DFT results

According to r2SCAN+rVV10, amorphous Hf50Si23Lu16Al11 oxide (remark: a learned potential made the glass) has a vibrational entropy at 300 K of 2.25 k_B per atom and a zero-point energy of 77.3 meV/atom.
At the PBEsol+DMFT level, Zr2VIn3 in R-3m (on the lattice of Zr2VAl3) shows an electronic heat capacity coefficient γ of 25.248 mJ/(mol K²).
According to DFT (r2SCAN), tetragonal TiPd$_{12}$Sb$_3$ in P4/mmm has an energy above hull of 58 meV/atom, a cohesive energy of 4.27 eV/atom, a states at Fermi level of 0.65 per eV per atom, an unenhanced Sommerfeld coefficient of 24.6 mJ/(mol K²), a density of 11.04 g/cm³ and a formation energy with spin-orbit coupling of -0.423 eV/atom.
According to DFT (r2SCAN), tetragonal Sr$_2$PdGa$_3$Al$_4$ in P$\bar{4}$m2 has an energy above hull of 56 meV/atom, a cohesive energy of 3.56 eV/atom, a states at Fermi level of 0.31 per eV per atom, an unenhanced Sommerfeld coefficient of 7.4 mJ/(mol K²) and a density of 4.80 g/cm³.
According to DFT (r2SCAN), La10US16 in P-4 has an energy above hull of 24 meV/atom, a cohesive energy of 5.85 eV/atom, a states at Fermi level of 0.33 per eV per atom, an unenhanced Sommerfeld coefficient of 21.3 mJ/(mol K²), a density of 5.31 g/cm³ and a formation energy with spin-orbit coupling of -2.433 eV/atom.
At the DFT (r2SCAN) level, hexagonal UMo$_{13}$P$_9$ in P$\bar{6}$m2 shows an energy above hull of 11 meV/atom, a cohesive energy of 5.34 eV/atom, a states at Fermi level of 0.45 per eV per atom, an unenhanced Sommerfeld coefficient of 24.2 mJ/(mol K²), a density of 8.70 g/cm³ and a formation energy with spin-orbit coupling of -0.600 eV/atom.
At the PBEsol+DMFT level, hexagonal TiCoSi in P$\bar{6}$2m (-1.2% axial strain in the [11$\bar{2}$0] direction) shows an electronic heat capacity coefficient γ of 7.305 mJ/(mol K²).
According to DFT (r2SCAN), double perovskite Ba$_2$ErSbO$_6$ has an isochoric heat capacity (50 K) of 49 J/(mol K), an isochoric heat capacity (100 K) of 109 J/(mol K), an isochoric heat capacity (200 K) of 173 J/(mol K), an isochoric heat capacity (298 K) of 204 J/(mol K), an isochoric heat capacity (600 K) of 235 J/(mol K) and an isochoric heat capacity (1000 K) of 244 J/(mol K).